First-principles data

Ca3GaSn12 (space group P4/mmm) / r²SCAN / reflectance (450 nm): 80 % / reflectance (550 nm): 83 % / reflectance (633 nm): 84 % / reflectance (650 nm): 84 %
C16H20FNO2 (space group P1, #1) / r²SCAN+rVV10 / distance to the next valence band: 0.05 eV
Dy2O3(110)/InGaSb2(112) [zincblende (110)] interface / r²SCAN+rVV10 / work of separation: 0.55 J/m² / shortest distance across: 1.88 Å / interface dipole: -1.33 eV
Au5Pd (space group P4/mmm, #123) / LDA / density of states within about 0.2 eV of the Fermi level: 0.330 states/eV per atom
CdThMo3O12 (space group P63/m, #176), T = 300 K / r²SCAN / median speed (heat carriers): 2.1 km/s
Sc2ZrAl (space group I-4m2, #119) / r²SCAN / reflectance (450 nm): 56 % / reflectance (550 nm): 59 % / reflectance (633 nm): 60 % / reflectance (650 nm): 60 %
Cu2Se (space group C2/m, #12) / r²SCAN+rVV10 / interband ε2 (3 eV): 8.2 / interband ε2 (5 eV): 7.9
amorphous Hf62Si38 oxide / r²SCAN (remark: a learned potential made the glass) / static dielectric constant: 12.541
Cr2TiTe2Se2 (space group P21/m, #11), m/n superlattice, m = 2, n = 2 / PBEsol+DMFT / largest lasting moment of a d shell in the paramagnet: 3.879 μB / largest instantaneous moment of a d shell: 4.025 μB
InGa4P2Sb3 (space group Cm), As substituting for Sb (next to 2 Ga and 2 In), 1 in 9 / r²SCAN (remark: doubtful: the average over energy may be far from the value at the Fermi level itself, and can even change the other way) / density of states within about 0.4 eV of the Fermi level: 0.016 states/eV per atom
Al2O3 (space group Cmc21, #36) / r²SCAN / electron density of states mass: 0.46 m_e / effective density of conduction states at 300 K: 7.7e+18 per cm³ / distance to the next conduction band: 4.31 eV / hole mass: 5.1 m_e / hole density of states mass: 11 m_e / effective density of valence states at 300 K: 9.6e+20 per cm³
LaNi4Ag (space group P-6m2, #187) / r²SCAN+SOC / magnetic anisotropy constant: -0.13 MJ/m³ / magnetic anisotropy energy: -0.019 meV per magnetic atom / spin magnetisation: 0.14 T
amorphous boron-carbon (60 at.% B and 40 at.% C, mass density 1.830 g cm⁻³) / r²SCAN+rVV10 (remark: a learned potential made the glass; this method failed its lab check; its conductivities tend to be low) / Allen-Feldman thermal conductivity (600 K): 1.80 W/(m K)
InSiTe3 (space group C2/m), holes / r²SCAN+SOC (remark: The undoped crystal's own electrons and holes change the coefficient by 10 μV/K or more up to 10¹⁸ per cm³ at 600 K and up to 10¹⁹ at 900 K, and the second set's often at heavier doping and lower temperature too. Those values, of which some even have their sign reversed, hang on the gap, and on giving electrons and holes the same relaxation time. r2SCAN usually makes a gap too narrow. HSE06 gives these bands a gap of 0.91 eV) / Seebeck coefficient at 900 K (doping 1e+18 per cm³): -9 μV/K / Seebeck coefficient at 900 K (doping 1e+19 per cm³): 369 μV/K / Seebeck coefficient at 900 K (doping 1e+20 per cm³): 292 μV/K / Seebeck coefficient at 900 K (doping 1e+21 per cm³): 123 μV/K
Ba2AgSb (space group Fm-3m) / r²SCAN+rVV10 / mean Bader charge (Ba): 1.25 e / mean Bader charge (Ag): -0.83 e / mean Bader charge (Sb): -1.66 e
Al2PAs (space group Pmn21, #31) / PBEsol (remark: doubtful) / static dielectric constant: 11.0
HoSeH (space group P-6m2, #187) / r²SCAN (remark: not the ground state) / density of states within about 0.2 eV of the Fermi level: 1.723 states/eV per atom / mean Fermi velocity: 0.507 10⁵ m/s / spin polarisation near the Fermi level: -95.61 % / largest spin moment on one atom: 3.818 μB
La4Sn2Si (space group C2/m) / r²SCAN / site moments (Si): -0.03 μB
SnS (space group Cmcm, #63), n-type carriers / r²SCAN+SOC (remark: The undoped crystal's own electrons and holes change the coefficient by 10 μV/K or more up to 10¹⁸ per cm³ at 900 K, and the second set's often at heavier doping and lower temperature too. Those values hang on the gap, and on giving electrons and holes the same relaxation time. r2SCAN usually makes a gap too narrow. HSE06 gives these bands a gap of 1.31 eV) / highest power factor over relaxation time (with a coefficient of at least 100 microvolt per K, 600 K): 18 ×10¹⁰ W/(m K² s) / highest power factor over relaxation time (with a coefficient of at least 100 microvolt per K, 900 K): 38 ×10¹⁰ W/(m K² s)
BiIn2SbTe4 (space group P2/m, #10) / r²SCAN+rVV10 / field gradient Vzz (Bi): -2.30 ×10²¹ V/m² / field gradient's asymmetry (Bi): 0.34 / quadrupole coupling size (Bi): 23.4 MHz / highest NQR line (Bi): 3.87 MHz / field gradient Vzz (Sb): -1.26 ×10²¹ V/m² / field gradient's asymmetry (Sb): 0.26
C14 ScFe2 / r²SCAN+D3 / formation energy: -0.16 eV/atom
Ca2Ru2Rh3B4 (space group Fmmm, #69) / r²SCAN / reflectance (450 nm): 37 % / reflectance (550 nm): 45 % / reflectance (633 nm): 51 % / reflectance (650 nm): 52 %
Li2Ni19Si6O32 (space group R3m, #160) / r²SCAN / volume: 9.2 Å³/atom
CoSnSi (space group F-43m, #216) / r²SCAN / magnetic moment: 0.00 μB/atom